HSE06 gives L21 InPd2Zr a unit cell volume of 285.1 Å³, a number of atoms in the cell of 16 and a volume per atom of 17.82 Å³.

GGA-PBEsol gives orthorhombic C3V2W2 (Imm2) a unit cell volume of 147.3 Å³ and a number of atoms in the cell of 14.

r²SCAN gives tetragonal CdCuGaS3 (I-42d) a unit cell volume of 991.2 Å³ and a number of atoms in the cell of 48.

MACE-MPA-0 (machine-learned potential) gives rhombohedral Co2PdSn4 (R-3m) a unit cell volume (hexagonal axes) of 407.1 Å³ and a number of formula units Z of 3.

SOGGA gives monoclinic Ge3SSe2Y6 (C2/m) a unit cell volume (Z = 2) of 557.9 Å³.

r²SCAN gives tetragonal NiRuSi2Y (I-4m2) a unit cell volume of 155.7 Å³ and a number of atoms in the cell of 10.

GGA-PBEsol gives monoclinic Ag2Tl (Cm) a unit cell volume (Z = 4) of 241.5 Å³.

MACE-MPA-0 (machine-learned potential) predicts that hexagonal AgLi2NbO4 (P-6m2) has a unit cell volume of 106.2 Å³, a number of atoms in the cell of 8 and a volume per atom of 13.27 Å³.

LDA predicts that monoclinic CuP2 (copper diphosphide) (P21/c) has a unit cell volume (12 atoms) of 182.6 Å³.

GGA-PBEsol gives orthorhombic MnPd5 (Cmmm) a unit cell volume (12 atoms) of 172.7 Å³ and a volume per atom of 14.39 Å³.

GGA-PBE predicts that monoclinic lithium carbonate has a unit cell volume of 242.3 Å³ and a number of atoms in the cell of 24.

SevenNet-l3i5 (machine-learned potential) predicts that tetragonal Co2CuFe2Ga2Ni (P-4m2) has a unit cell volume of 95.13 Å³, a number of atoms in the cell of 8 and a volume per atom of 11.89 Å³.

WC gives orthorhombic K2PtS2 (Immm) a unit cell volume (10 atoms) of 237.9 Å³ and a volume per atom of 23.79 Å³.

PET-MAD-S 1.6 (machine-learned potential) predicts that rhombohedral C2GeSn5 (R3m) has a unit cell volume (hexagonal axes) of 532.6 Å³, a number of atoms in the cell of 24 and a volume per atom of 22.19 Å³.

r²SCAN predicts that orthorhombic Hf3Ni2Si3 (Cmcm) has a unit cell volume of 481.0 Å³, a number of formula units Z of 4 and a volume per atom of 15.03 Å³.

r2SCAN+D4 predicts that monoclinic As2Se2Te (P21/c) has a unit cell volume of 561.8 Å³ and a number of atoms in the cell of 20.

r²SCAN gives orthorhombic Pd2W (Immm) a unit cell volume (6 atoms) of 88.96 Å³ and a volume per atom of 14.83 Å³.

r²SCAN predicts that tetragonal CrPt2 (I4/mmm) has a unit cell volume of 87.24 Å³ and a number of atoms in the cell of 6.

GFN1-xTB (tight binding) gives rhombohedral Co3PtSi4 (R3) a unit cell volume (hexagonal axes) of 301.6 Å³ and a number of formula units Z of 3.

vdW-DF-C09 gives rhombohedral CuHO6V2 (R3) a unit cell volume (hexagonal axes, Z = 3) of 274.0 Å³.

LDA gives tetragonal thallium indium ditelluride (I4/mcm) a unit cell volume (16 atoms) of 483.8 Å³.

GGA-PBEsol gives tetragonal CaMgSe2 (P4/mmm) a unit cell volume of 92.07 Å³ and a number of atoms in the cell of 4.

r²SCAN predicts that TiSnO4 (I-4m2) has a unit cell volume (12 atoms) of 151.4 Å³.

GGA-PBEsol gives trigonal BaCu2Si2Sr (P-3m1) a unit cell volume of 138.1 Å³ and a number of formula units Z of 1.